Computed values

[r²SCAN+rVV10] 2D heterostructure Bi2Se3/PtSe2: binding energy = 14.33 meV/Å², spacing = 3.322 Å
[r²SCAN+rVV10] 2D heterostructure LaOBr/GaS: binding energy = 11.0 meV/Å², spacing = 3.46 Å, interface dipole = -0.0324 eV
[r²SCAN+rVV10] 2D heterostructure PtSeS/WSeTe (remark: unreliable, as it has next to no gap): binding energy = 16.6 meV/Å², spacing = 3.58 Å, interface dipole = 0.297 eV
[r²SCAN+rVV10] 2D heterostructure Mg(OH)2/MoTe2: binding energy = 14.2 meV/Å², spacing = 2.78 Å, interface dipole = -0.157 eV
[r²SCAN+rVV10] 2D heterostructure ZrS2/SiH (remark: unreliable, as it has next to no gap): binding energy = 8.66 meV/Å², spacing = 2.66 Å, interface dipole = 0.0407 eV
[r²SCAN+rVV10] 2D heterostructure WTeS/ZrS2: binding energy = 15.58 meV/Å², spacing = 3.332 Å, interface dipole = -0.048 eV
[r²SCAN+rVV10] 2D heterostructure WTe2/WSSe: binding energy = 17.54 meV/Å², spacing = 3.756 Å, interface dipole = -0.004 eV
[r²SCAN+rVV10] 2D heterostructure Sb2Te2Se/PtSTe: binding energy = 15.25 meV/Å², spacing = 3.777 Å, interface dipole = 0.089 eV